First-principles data

Hf3Sn2S8 (#12) by HSE06 => calculated band gap Eg 1.3 eV
Li2BeI4 (#121) by r2SCAN+rVV10 => electron DOS effective mass 0.53 m_e, conduction-band effective DOS at room temperature 9.8e+18 cm^-3, energy separation between the two lowest conduction bands 0.35 eV, hole mass 3.0 m_e, valence-band density-of-states effective mass 8.7 m_e, VB effective density of states at room temperature 6.5e+20 cm^-3
MnRhS4 (#14) by r²SCAN => orbital-resolved DOS at EF for Mn 3d (eV⁻¹ per Mn atom) 0.070, orbital-resolved DOS at EF for Rh 4d (eV⁻¹ per Rh atom) 0.002, orbital-resolved DOS at EF for S 3p (eV⁻¹ per S atom) 0.004
Mg4AuSn (#62) by r²SCAN => electric field gradient Vzz at Sn 21.6 ×10²¹ V/m², Sn quadrupolar asymmetry parameter ηQ 0.40
terbium hexaboride (#221) by r²SCAN => interband imaginary permittivity ε″ at 0.5 eV 7.1, interband imaginary permittivity ε″ at 0.75 eV 2.0, interband imaginary permittivity ε″ at 1 eV 0.82, interband imaginary permittivity ε″ at 1.25 eV 0.47, interband imaginary permittivity ε″ at 1.5 eV 0.46, interband imaginary permittivity ε″ at 2 eV 0.49
Sr6Co3ScO12 (#1) by r2SCAN+U => elastic modulus c11 209 GPa, elastic modulus c12 95.0 GPa, elastic modulus c13 89.9 GPa, elastic modulus c22 200 GPa, elastic modulus c23 98.8 GPa, elastic modulus c33 205 GPa
MgInBr3 (#62), neutral Mg vacancy (V_Mg), supercell size: 40 atoms, reference: pure elements by AM05 (remark: doubtful: it includes the strain energy of another functional's geometry) => energy of formation 3.1 eV
HfVCN (P-6m2) by revTPSS (remark: doubtful: it includes the strain energy of another functional's geometry) => ΔEf -1.0 eV atom⁻¹
hexagonal Dy(0001) on cubic Dy2O3(110) by r2SCAN+rVV10 => shortest nearest-neighbor distance across the interface 2.15 Å, interfacial dipole shift 2.29 eV
K2CoWO2(PO4)2 (#92) by HSE06 => calculated band gap Eg 3.6 eV
LiInNb3Cl9 (#2) by r²SCAN => elastic modulus c24 -0.3 GPa, elastic modulus c25 -1.1 GPa, elastic modulus c26 -0.6 GPa, elastic modulus c34 2.8 GPa, elastic modulus c35 1.6 GPa, elastic modulus c36 2.1 GPa
hafnium germanate (#141) by HSE06 => calculated band gap Eg 6.2 eV
Zr3GeO8 (#121) by r²SCAN => proportion of the positive part of the thermal expansion coefficient α at room temperature cancelled by phonons with Grüneisen parameter γ < 0, from the r2SCAN functional 0.00 %, direction-averaged CLTE at room temperature (full QHA with r2SCAN) 6.4 ppm/°C
Ba2BiHfO6 (I4/m) by r²SCAN => interband imaginary permittivity ε″ at 3 eV 0.52, interband imaginary permittivity ε″ at 5 eV 1.2
Ge/AlAsSb (Sb fraction 0.125) heterojunction, pseudomorphic on GaAs(110) by HSE06 + spin-orbit coupling => valence-band offset (Ge minus AlAs0.875Sb0.125) 0.952 eV, calculated bandgap of Ge 0.711 eV, calculated bandgap of AlAs0.875Sb0.125 1.599 eV
Y2MoO4(SeO3)2 (#2) by r²SCAN => Bader partial charge averaged over Y sites 2.34 e, Bader partial charge averaged over Mo sites 2.75 e, Bader partial charge averaged over Se sites 2.11 e, Bader partial charge averaged over O sites -1.17 e
CaAuMg3 (#107) by MACE-MPA-0 (machine-learned potential) => second-order elastic constant C44 20.37 GPa, Poisson's ratio νH in the Hill approximation 0.369
CaMnBr4 (#12) by r2SCAN+U+rVV10 => Curie-Weiss temperature θCW 0.32 K
silver thiophosphate (#218), Ag_i migration, ion charge: 1, path: the easiest by HSE06 on a learned potential's paths => activation barrier for hopping 0.13 eV
BaLa2MnSe5 (#140) by r2SCAN+rVV10 => compression modulus 53 GPa
CdFe2F6 (P42/mnm) by r2SCAN+U => magnetic moment 0.0 μB/atom
Zr4Nb4Ni (Cmc21) by anisotropic Eliashberg theory in r2SCAN => anisotropic Eliashberg Tc (r2SCAN, with any spin-orbit correction) 9.0 K
Cu2Sb2Se5 (C2/m), sheet, 2 layers by r2SCAN+D3(BJ) => calculated band gap Eg 0.0 eV
Cs2GeCl3Br (#107) by MACE-MPA-0 (machine-learned potential) (remark: without LO-TO splitting) => highest phonon wavenumber at q = 0 (without LO–TO splitting) 176 1/cm
BaMg2MnTe4 (Cmcm) by r2SCAN+rVV10 => VB1–VB2 splitting in the spin channel of the VBM 0.10 eV
InGa6As7 (R3m) by r²SCAN => mass density 5.317 g/cm^3, mean nearest-neighbour distance 2.463 Å, lattice parameter a 4.053 Å, unit-cell parameter c 69.64 Å, average nearest-neighbor distance at the 4-coordinate As site 2.485 Å
HfSnF6 (#13) by r2SCAN+rVV10 => ratio of bulk modulus to shear modulus 1.87, longitudinal speed of sound 3.70 km/s, shear-wave speed cs 2.07 km/s, mean acoustic wave velocity 2.30 km/s, Debye temperature 289 K, κph,min 0.78 W/m-K
FrReF8 (#129) by HSE06 => calculated band gap Eg 3.7 eV
Mg2Cu6Ga5 (Pm-3) by r²SCAN => compression modulus 108 GPa
Cu2HgSnS2Te2 (#42), Ag substitutional on Hg (Ag_Hg), sublattice concentration 1/4 by r2SCAN+SOC (remark: doubtful: it includes the strain energy of another functional's geometry) => ΔE_sub 0.0 eV
Cu6TaVS8 (#115), p-type transport by HSE06 + spin-orbit coupling => thermopower S with 1e+18 carriers/cm³ at 600 K 687 μV K⁻¹, thermopower S with 1e+19 carriers/cm³ at 600 K 490 μV K⁻¹, thermopower S with 1e+20 carriers/cm³ at 600 K 295 μV K⁻¹, thermopower S with 1e+21 carriers/cm³ at 600 K 121 μV K⁻¹
cadmium hydroxyfluoride (#164) by HSE06+D3 => magnetic moment 0.0 μB/atom